DFT results

PBEsol predicts that Mg₂Pb₃S₅ (space group R3̄m) has a cell volume V (hexagonal axes) of 670.3 Å³ and a number of formula units Z of 3. MACE-MPA-0 (machine-learned potential) predicts that Si₂Sn (space group I4̄m2) has a conventional cell volume of 300.4 Å³ and a number of formula units Z of 4. r²SCAN+rVV10 predicts that Cu₂Hg₂Se₅Sn (space group P4/mmm) has a conventional cell volume (Z = 1) of 231.2 Å³. r2SCAN gives VW₂ (space group I4/mmm) a cell volume V (6 atoms) of 89.89 Å³ and a volume per atom of 14.98 Å³. PBEsol predicts that AsNb₂P (space group Cm) has a unit-cell volume of 391.8 Å³, a number of formula units Z of 6 and a volume per atom of 16.32 Å³. MACE-MPA-0 (machine-learned potential) predicts that LiPrTl₂ (space group R3̄m) has a volume of the conventional unit cell (hexagonal axes) of 318.1 Å³ and a number of formula units Z of 3. PET-OMat-S (machine-learned potential) gives CsNa2As (space group R-3m) a volume of the conventional unit cell (hexagonal axes) of 432.5 Å³ and a number of formula units Z of 3. HSE06 predicts that CGe₂Pb₂Zr (space group I4̄m2) has a unit cell volume (12 atoms) of 279.2 Å³ and a volume per atom of 23.27 Å³. LDA gives CsSeTl (space group P4/nmm) a cell volume of 212.2 Å³ and a number of atoms in the cell of 6. LDA gives B₂CoPd (space group Pmc2₁) a unit cell volume (Z = 2) of 70.11 Å³ and a volume per atom of 8.764 Å³. r2SCAN predicts that Ti5Si3N (space group P63/mcm) has a conventional cell volume (18 atoms) of 244.4 Å³ and a volume per atom of 13.58 Å³. SevenNet-l3i5 (machine-learned potential) gives B₅CZr₆ (space group P4/mmm) a cell volume (Z = 1) of 174.1 Å³. r2SCAN predicts that CaHf3Pt3CuSn3Sb (space group R3m) has a conventional cell volume (hexagonal axes) of 775.4 Å³, a number of formula units Z of 3 and a volume per atom of 21.54 Å³. r2SCAN predicts that Sn5Ge4 (space group C2/m) has a unit-cell volume of 1062 Å³ and a number of formula units Z of 4. r²SCAN+D4 gives Hf3MoTe3O2F16 (space group C2) a unit cell volume (Z = 4) of 1655 Å³. PBEsol predicts that As₄Nb₃Se₄Ta (space group C2) has a cell volume V of 441.3 Å³ and a number of formula units Z of 2. PBEsol gives MgHgPbGeAs4 (space group C2) a cell volume V (16 atoms) of 433.8 Å³ and a volume per atom of 27.11 Å³. r²SCAN+D3(BJ) gives LiO₄RbW (space group I4̄) a volume of the conventional unit cell of 254.2 Å³ and a number of atoms in the cell of 14. r²SCAN+rVV10 gives FrCl5 (space group C2/m) a cell volume of 369.1 Å³ and a number of formula units Z of 2. HSE06 gives AgBO₄Zn₂ (space group P2₁/c) a volume of the conventional unit cell (Z = 4) of 449.6 Å³. rVV10 gives Pt₃SSe₂Te₃ (space group P3m1) a unit cell volume of 212.7 Å³, a number of atoms in the cell of 9 and a volume per atom of 23.63 Å³. PBE gives AgAu₂ (space group Cmcm) a unit-cell volume (Z = 4) of 214.5 Å³. PBE+D3(BJ) predicts that LuTe (space group P-6m2) has a cell volume V of 53.52 Å³ and a number of formula units Z of 1. HSE06 predicts that Ba₇O₁₆Pb (space group I4/mmm) has a volume of the unit cell of 786.7 Å³ and a number of formula units Z of 2. PBE predicts that HfGeN2 (space group R3m) has a cell volume V (hexagonal axes, 12 atoms) of 172.8 Å³. r²SCAN+rVV10 gives CdZnSi2As4 (space group P2221) a unit cell volume of 359.7 Å³ and a number of formula units Z of 2. r²SCAN+D4 gives Ta4C3Se2 (space group P-3m1) a conventional cell volume of 130.3 Å³, a number of atoms in the cell of 9 and a volume per atom of 14.48 Å³. r²SCAN50 predicts that KO₃Ta (space group Pm3̄m) has a unit cell volume of 61.58 Å³ and a number of formula units Z of 1. revPBE gives monoclinic CuF₂ a cell volume V (6 atoms) of 81.54 Å³. rVV10 gives CdCuPb2O4 (space group I4mm) a volume of the unit cell of 835.0 Å³ and a number of formula units Z of 6. r2SCAN gives Co₂GaGeSc₄ (space group P4/mmm) a cell volume (8 atoms) of 138.4 Å³ and a volume per atom of 17.30 Å³. PET-MAD-S 1.6+D3(BJ) (machine-learned potential) gives Ga₂In₂S₃Se (space group Cm) a volume of the conventional unit cell of 392.8 Å³ and a number of formula units Z of 2.